Calculated properties

According to HSE06+SOC, Sb<sub>2</sub>Te<sub>3</sub> in C2/m has a undoped Seebeck coefficient (third, 300 K) of -525 μV/K, a undoped Seebeck coefficient (third, 600 K) of -218 μV/K and a undoped Seebeck coefficient (third, 900 K) of -67 μV/K.
According to r²SCAN+SOC, Ge<sub>3</sub>As<sub>2</sub>P in C2/m (remark: The undoped crystal's own electrons and holes change the coefficient by 10 μV/K or more up to 10¹⁸ per cm³ at 600 K and up to 10¹⁹ at 900 K, and the second set's often at heavier doping and lower temperature too. Those values hang on the gap, and on giving electrons and holes the same relaxation time. r2SCAN usually makes a gap too narrow. HSE06 gives these bands a gap of 0.98 eV) has a undoped Seebeck coefficient (900 K) of -40 μV/K.
At the HSE06+SOC level, ordered CdTe<sub>0.5</sub>Se<sub>0.5</sub> in I-42d shows a undoped Seebeck coefficient (900 K) of -517 μV/K.
At the r²SCAN+SOC level, In2TeSe2 in C2/m (remark: The undoped crystal's own electrons and holes change the coefficient by 10 μV/K or more up to 10¹⁸ per cm³ at 600 K and up to 10¹⁹ at 900 K, and the second set's often at heavier doping and lower temperature too. Those values, of which some even have their sign reversed, hang on the gap, and on giving electrons and holes the same relaxation time. r2SCAN usually makes a gap too narrow. HSE06 gives these bands a gap of 0.91 eV) shows a undoped Seebeck coefficient (best conducting, 600 K) of -52 μV/K, a undoped Seebeck coefficient (best conducting, 900 K) of -47 μV/K, a undoped Seebeck coefficient (second, 600 K) of -500 μV/K, a undoped Seebeck coefficient (second, 900 K) of -335 μV/K, a undoped Seebeck coefficient (third, 600 K) of -717 μV/K and a undoped Seebeck coefficient (third, 900 K) of -552 μV/K.
According to HSE06+SOC, BiMgTeO6 in P-31c has a undoped Seebeck coefficient (300 K) of 6 μV/K, a undoped Seebeck coefficient (600 K) of 6 μV/K and a undoped Seebeck coefficient (900 K) of 9 μV/K.
According to r²SCAN+SOC, BiSb<sub>3</sub>Te<sub>3</sub>S<sub>3</sub> in Cm (remark: The undoped crystal's own electrons and holes change the coefficient by 10 μV/K or more up to 10¹⁸ per cm³ at 300 K, up to 10¹⁹ at 600 K and up to 10¹⁹ at 900 K, and the second set's often at heavier doping and lower temperature too. Those values, of which some even have their sign reversed, hang on the gap, and on giving electrons and holes the same relaxation time. r2SCAN usually makes a gap too narrow. HSE06 gives these bands a gap of 0.27 eV) has a undoped Seebeck coefficient (third, 300 K) of 133 μV/K, a undoped Seebeck coefficient (third, 600 K) of 151 μV/K and a undoped Seebeck coefficient (third, 900 K) of 177 μV/K.
At the r²SCAN+SOC level, ordered AgTe<sub>0.5</sub>Se<sub>0.5</sub> in Cm (remark: The undoped crystal's own electrons and holes change the coefficient by 10 μV/K or more up to 10²¹ per cm³ at 300 K, up to 10²¹ at 600 K and up to 10²¹ at 900 K, and the second set's often at heavier doping and lower temperature too. Those values, of which some even have their sign reversed, hang on the overlap, and on giving electrons and holes the same relaxation time. r2SCAN can close a real gap. HSE06 gives these bands no gap) shows a undoped Seebeck coefficient (300 K) of -10 μV/K, a undoped Seebeck coefficient (600 K) of -19 μV/K and a undoped Seebeck coefficient (900 K) of -25 μV/K.
At the HSE06+SOC level, calcium magnesium bismuth antimonide (Ca<sub>2</sub>MgBiSb) in Cmc2<sub>1</sub> shows a undoped Seebeck coefficient (300 K) of 94 μV/K and a undoped Seebeck coefficient (900 K) of -21 μV/K.